Formula  Space group  Theory  Remark  Result
trigonal Cd2SSe  P3m1  r2SCAN+D4  -  unit cell volume 107.4 Å³; number of formula units Z 1
monoclinic In2Ga3AlSb5As  Cm  DFT (PBEsol)  -  unit cell volume 708.3 Å³; number of atoms in the cell 24
hexagonal Zn3N2  P63/mmc  MACE-MPA-0 (machine-learned potential)  -  unit cell volume (Z = 2) 120.6 Å³
orthorhombic Tl2Cu2SnS4  Ibam  revPBE+D3  D3 may have made this false  unit cell volume (36 atoms) 854.3 Å³; volume per atom 23.73 Å³
cubic OsSi  Pm-3m  DFT (PBEsol)  -  unit cell volume (Z = 1) 25.27 Å³
monoclinic SnSi7C8  Cm  SevenNet-0 (machine-learned potential)  -  unit cell volume 359.2 Å³; number of formula units Z 2
cubic perovskite RbPaO3  -  r2SCAN meta-GGA  -  unit cell volume (5 atoms) 84.15 Å³; volume per atom 16.83 Å³
monoclinic CsMoBr6  C2/c  r2SCAN+U+rVV10  -  unit cell volume 1012 Å³; number of atoms in the cell 32
CdGeN2  Pna21  HSE06 hybrid DFT  -  unit cell volume (16 atoms) 209.0 Å³
ZnSnPSb  Cc  PET-MAD-S 1.6 (machine-learned potential)  -  unit cell volume (Z = 4) 426.6 Å³
orthorhombic Ag2GeSTe2  Cmc21  r2SCAN meta-GGA  -  unit cell volume 671.0 Å³; number of formula units Z 4; volume per atom 27.96 Å³
Pd3Bi2S2  R-3m  DFT (PBEsol)  -  unit cell volume (hexagonal axes, Z = 3) 424.3 Å³
cubic RaCaTi2O6  Pm-3m  r2SCAN+rVV10  -  unit cell volume (Z = 4) 490.8 Å³; volume per atom 12.27 Å³
SnTi3Se8  P-4  DFT (PBEsol)  -  unit cell volume 329.0 Å³; number of formula units Z 1
tetragonal WCo3PtFe3  P-4m2  MACE-MPA-0 (machine-learned potential)  -  unit cell volume 98.13 Å³; number of formula units Z 1
tetragonal RbBaAs  P4/nmm  r2SCAN meta-GGA  -  unit cell volume (Z = 2) 263.7 Å³; volume per atom 43.95 Å³
tetragonal AgAlSe2  P-4m2  r2SCAN+rVV10  -  unit cell volume 96.96 Å³; number of formula units Z 1
orthorhombic LaAlO3  Imma  DFT (PBEsol)  -  unit cell volume 216.6 Å³; number of formula units Z 4; volume per atom 10.83 Å³
tetragonal HfNbRuZn  I4/mmm  PET-MAD-S 1.6 (machine-learned potential)  doubtful: it relaxed to a cell whose proportions differ from the given one's by over 8%  unit cell volume (16 atoms) 264.5 Å³
AuLi2AsTe4  P-42m  DFT-LDA  -  unit cell volume (Z = 1) 231.3 Å³
monoclinic K2Ca2Ir2O9  C2  r2SCAN meta-GGA  -  unit cell volume (Z = 2) 394.5 Å³
triclinic C9H12O4  P-1  r2SCAN+rVV10  -  unit cell volume 430.0 Å³; number of formula units Z 2
orthorhombic Mo3Ir2Ni  Amm2  DFT (PBEsol)  -  unit cell volume 168.8 Å³; number of atoms in the cell 12; volume per atom 14.07 Å³
elpasolite Cs2NaYBr6  Fm-3m  r2SCAN+rVV10  -  unit cell volume 1409 Å³; number of atoms in the cell 40
cubic Cu3PS4  P-43m  DFT (PBEsol)  -  unit cell volume 134.3 Å³; number of atoms in the cell 8; volume per atom 16.78 Å³
columbite-type SnO2  -  rigid-ion Morse (force field)  -  unit cell volume 142.2 Å³; number of formula units Z 4; volume per atom 11.85 Å³
B2 VRu  -  DFT (PBEsol)  -  unit cell volume 26.21 Å³; number of atoms in the cell 2
tetragonal SrAgLiGe2  I-4m2  r2SCAN meta-GGA  -  unit cell volume 211.5 Å³; number of formula units Z 2
trigonal HfWSi  P3m1  DFT (PBEsol)  -  unit cell volume (Z = 1) 52.16 Å³
ScCuOS  P4/nmm  SCAN+rVV10  -  unit cell volume (8 atoms) 107.2 Å³
rhombohedral LaBiTe3  R3m  optB86b-vdW  -  unit cell volume (hexagonal axes, Z = 3) 547.2 Å³
hexagonal MgZnSn  P63/mmc  r2SCAN meta-GGA  -  unit cell volume (Z = 2) 122.4 Å³